Simulation summary

Calculations on MgRhAl2 [Cmcm] with r²SCAN yield an energy above hull of 58 meV/atom, a cohesive energy of 4.19 eV/atom, a states at Fermi level of 0.38 per eV per atom, an unenhanced Sommerfeld coefficient of 3.52 mJ/(mol K²) and a density of 4.50 g/cm³. With r²SCAN, we obtain for TaAs$_2$ (tantalum arsenide) [P$\bar{1}$, #2] a mean linear thermal expansion coefficient at 300 K of 6.710 10⁻⁶/K, a mean Grüneisen parameter at 300 K of 1.345, a heat capacity at constant pressure at 300 K of 70.56 J/(mol K) and an entropy at 298.15 K of 91.20 J/(mol K). Calculations on SrMgAu$_4$Al$_2$ intermetallic [R$\bar{3}$m, #166] with r²SCAN yield an energy above hull of 106 meV/atom, a cohesive energy of 3.62 eV/atom, a states at Fermi level of 0.31 per eV per atom, an unenhanced Sommerfeld coefficient of 5.84 mJ/(mol K²), a density of 9.85 g/cm³ and a formation energy with spin-orbit coupling of -0.583 eV/atom. Calculations on PdSn3 with Pt on 4 of 8 Pd sites and Sb on 12 of 24 Sn sites with r²SCAN (remark: it fails the test of stability) yield a volume change on forming from the elements of -6.20 %, a heat of formation of -0.247 eV/atom and an energy above competing phases of 0.12 eV/atom. Calculations on BaPt$_2$GeBi [P2$_1$/m, #11] with r²SCAN yield an energy above hull of 24 meV/atom, a cohesive energy of 4.66 eV/atom, a states at Fermi level of 0.34 per eV per atom, an unenhanced Sommerfeld coefficient of 4.00 mJ/(mol K²), a density of 11.44 g/cm³ and a formation energy with spin-orbit coupling of -0.699 eV/atom. With PBEsol+DMFT, we obtain for the (110) surface of Pd5Cu4 [I4/mmm] (11.4 Å film) an electronic heat capacity coefficient γ of 11.538 mJ/(mol K²). With PBEsol+DMFT, we obtain for the (1 1 0) surface of CrIr$_5$ intermetallic [P4/mmm, #123] (t$_{film}$ = 3.8 Å) an electronic heat capacity coefficient γ of 32.184 mJ/(mol K²). With first-order quasi-harmonic phonons in HSE06 (with r2SCAN's k-mesh correction), we obtain for Mg$_4$P$_6$N$_{12}$S [I$\bar{4}$3m, #217] a mean linear thermal expansion at 300 K by HSE06 of 2.6 10⁻⁶/K, a mean linear thermal expansion from 300 to 1000 K by HSE06 of 4.2 10⁻⁶/K, a mean Grüneisen parameter at 300 K by HSE06 of 0.61, a thermal pressure coefficient at 300 K by HSE06 of 1.18 MPa/K, a Reuss bulk modulus at 300 K by HSE06 of 150.8 GPa and a heat capacity at constant pressure at 300 K by HSE06 of 334 J/(mol K). With r2SCAN+rVV10, we obtain for NbCs$_2$I$_2$Br$_4$ [I4/mmm, #139] a vibrational entropy (50 K) of 119.7 J/(mol K), a vibrational entropy (100 K) of 236.7 J/(mol K), a vibrational entropy (200 K) of 378.9 J/(mol K), a vibrational entropy (298 K) of 465.3 J/(mol K), a vibrational entropy (600 K) of 620.1 J/(mol K) and a vibrational entropy (1000 K) of 734.4 J/(mol K). Calculations on Sr$_3$Ir$_4$Ga$_4$ intermetallic [I$\bar{4}$3m, #217] with r²SCAN yield a vibrational entropy (50 K) of 59 J/(mol K), a vibrational entropy (100 K) of 169 J/(mol K), a vibrational entropy (200 K) of 329 J/(mol K), a vibrational entropy (298 K) of 432 J/(mol K), a vibrational entropy (600 K) of 619 J/(mol K) and a vibrational entropy (1000 K) of 759 J/(mol K). Calculations on Mg4Sc3S8 [C2/m] with r²SCAN yield an energy above hull of 61 meV/atom, a cohesive energy of 4.71 eV/atom, a states at Fermi level of 0.19 per eV per atom, an unenhanced Sommerfeld coefficient of 6.8 mJ/(mol K²) and a density of 2.89 g/cm³. Calculations on Ni3CuN [Pm-3m] with r²SCAN yield an energy above hull of 0.0 meV/atom, a cohesive energy of 4.55 eV/atom, a states at Fermi level of 0.65 per eV per atom, an unenhanced Sommerfeld coefficient of 7.60 mJ/(mol K²) and a density of 8.30 g/cm³. Calculations on PrOI [P4/nmm, #129] with r2SCAN+rVV10 yield an isochoric heat capacity (50 K) of 26.7 J/(mol K), an isochoric heat capacity (100 K) of 43.8 J/(mol K), an isochoric heat capacity (200 K) of 60.0 J/(mol K), an isochoric heat capacity (298 K) of 66.6 J/(mol K), an isochoric heat capacity (600 K) of 72.6 J/(mol K) and an isochoric heat capacity (1000 K) of 74.1 J/(mol K). With r²SCAN, we obtain for Ca$_2$Ag$_3$Sn$_5$ intermetallic [Cmc2$_1$, #36] an energy above hull of 79 meV/atom, a cohesive energy of 3.17 eV/atom, a states at Fermi level of 0.39 per eV per atom, an unenhanced Sommerfeld coefficient of 9.1 mJ/(mol K²), a density of 6.72 g/cm³ and a formation energy with spin-orbit coupling of -0.261 eV/atom. With r2SCAN+rVV10, we obtain for La$_4$As$_2$TeS [Imma, #74] an energy above hull of 33 meV/atom, a cohesive energy of 5.59 eV/atom, a states at Fermi level of 0.38 per eV per atom, an unenhanced Sommerfeld coefficient of 7.28 mJ/(mol K²), a density of 6.09 g/cm³ and a formation energy with spin-orbit coupling of -2.008 eV/atom. With r²SCAN, we obtain for Ti7As4 [C2/m] an energy above hull of 6 meV/atom, a cohesive energy of 5.01 eV/atom, a states at Fermi level of 0.64 per eV per atom, an unenhanced Sommerfeld coefficient of 16.7 mJ/(mol K²) and a density of 5.93 g/cm³. Calculations on glassy Ni$_{0.55}$Ta$_{0.2}$Si$_{0.15}$Al$_{0.1}$ with r²SCAN (remark: a learned potential made the glass) yield a vibrational entropy at 300 K of 3.57 k_B per atom and a zero-point energy of 38.9 meV/atom. Calculations on Zr$_5$FeZn$_4$ intermetallic [P4/mmm, #123] with r²SCAN yield an energy above hull of 20 meV/atom, a cohesive energy of 4.17 eV/atom, a states at Fermi level of 0.42 per eV per atom, an unenhanced Sommerfeld coefficient of 9.9 mJ/(mol K²) and a density of 7.13 g/cm³. With r²SCAN, we obtain for glassy Ti$_{0.59}$Ta$_{0.33}$Ni$_{0.08}$ (remark: a learned potential made the glass; some cells are partly ordered) a vibrational entropy at 300 K of 4.21 k_B per atom and a zero-point energy of 30.2 meV/atom. With PBEsol+DMFT, we obtain for Ti$_2$ScN (titanium scandium nitride) [P6$_3$/mmc, #194] (constrained to the Zr$_2$ScN lattice) an electronic heat capacity coefficient γ of 22.188 mJ/(mol K²). With r²SCAN, we obtain for Zr2Fe3Ni4 [C2/m] an energy above hull of 57 meV/atom, a cohesive energy of 5.14 eV/atom, a states at Fermi level of 0.71 per eV per atom, an unenhanced Sommerfeld coefficient of 15.12 mJ/(mol K²) and a density of 8.12 g/cm³. With PBEsol+DMFT, we obtain for MoCrIr6 [P4/mmm] (-4.5% uniaxial strain along [100], other dimensions held) an electronic heat capacity coefficient γ of 33.832 mJ/(mol K²). Calculations on Mn2FeIr [I-4m2] with r²SCAN yield a cohesive energy of 4.82 eV/atom, a states at Fermi level of 0.41 per eV per atom, an unenhanced Sommerfeld coefficient of 3.84 mJ/(mol K²), a density of 11.03 g/cm³ and a formation energy with spin-orbit coupling of -0.251 eV/atom. Calculations on Sr$_2$LaMn$_2$O$_7$ (strontium lanthanum manganese oxide) [I4/mmm, #139] with r2SCAN+U yield an energy above hull of 0.0 meV/atom, a states at Fermi level of 0.07 per eV per atom, an unenhanced Sommerfeld coefficient of 1.9 mJ/(mol K²) and a density of 5.92 g/cm³.